First-principles data

Q: What does r2SCAN0 give for I₄Si (Pa3̄)?
A: The theoretical band gap E_g is 4.92 eV.

Q: What does r2SCAN meta-GGA give for Ag2Zn8Al3 (P2/m)?
A: The theoretical band gap E_g is 0.00 eV.

In experiments on unstrained GeSiTa (phase not stated), the band gap is 0 eV (metallic, no gap).
Task: estimate the HSE06 hybrid DFT result for GeSiTa (P3₁12) (-1.6% uniaxial strain along [0001]).
Answer: theoretical band gap E_g 0.00 eV

Q: What does HSE06 hybrid DFT give for KCoFe2Br8 (P1)?
A: The theoretical band gap E_g is 1.46 eV.

Q: What does HSE06 hybrid DFT give for AsTe₅Y₅ (C2/m)?
A: The theoretical band gap E_g is 0.00 eV.

Task: estimate the HSE06 hybrid DFT result for the (010) surface of GeSi2O6 (C2/c) (11.1 Å film).
Answer: theoretical band gap E_g 4.59 eV

Q: What does DD-r2SCANH give for AsCsNaRb (P6₃mc) (at 4 GPa)?
A: The theoretical band gap E_g is 1.61 eV.

Task: estimate the r2SCAN+U+rVV10 result for BrI₂V (Amm2).
Answer: theoretical band gap E_g 0.83 eV

Task: estimate the HSEsol result for CHf₃N₃Nb (Pmmm).
Answer: theoretical band gap E_g 0.00 eV

Task: estimate the HSE06 hybrid DFT result for GeHfIrMn (F4̄3m).
Answer: theoretical band gap E_g 1.10 eV

Task: estimate the HSE06 hybrid DFT result for BeHg₄Se₄Te₂Zn (Cm) (at 4 GPa).
Answer: theoretical band gap E_g 0.66 eV

Q: What does r2SCAN meta-GGA give for ordered Hf₀.₅Zr₀.₅Zn (Fm3̄m)?
A: The theoretical band gap E_g is 0.00 eV.

Task: estimate the r2SCAN0 result for AsBaCs (P4/nmm).
Answer: theoretical band gap E_g 2.12 eV

Task: estimate the HISS result for the Sn₇Ti₁₀ (112̄0) surface (P3̄1m) (8.1 Å film).
Answer: theoretical band gap E_g 0.00 eV

Task: estimate the HSE06 hybrid DFT result for Ge₅HfRh₁₀ (Pm).
Answer: theoretical band gap E_g 0.00 eV

As measured, unstrained Mg2O4Si (forsterite, Pnma) has an optical gap of 7.5 eV (single crystal, onset of absorption, possibly excitonic, band gap may be higher, optical transmission).
Q: What does r2SCANh give for Mg₂O₄Si (P3̄m1) (-2.4% biaxial strain in the (0001) plane)?
A: The theoretical band gap E_g is 6.73 eV.

Q: What does M06 give for BMg₃N₃ (P4/mmm) (-1.2% uniaxial strain along [110])?
A: The theoretical band gap E_g is 2.46 eV.

Q: What does HSE06 hybrid DFT give for Al4GeS4 (Pa-3)?
A: The theoretical band gap E_g is 3.55 eV.

Task: estimate the HSE06 hybrid DFT result for CsI₆PuTl₂ (P1).
Answer: theoretical band gap E_g 2.49 eV

Task: estimate the HSEsol result for GeS₇Sb₄ (P3̄m1).
Answer: theoretical band gap E_g 0.72 eV

Q: What does r2SCAN meta-GGA give for Heusler Cu₂InY (Fm3̄m)?
A: The theoretical band gap E_g is 0.00 eV.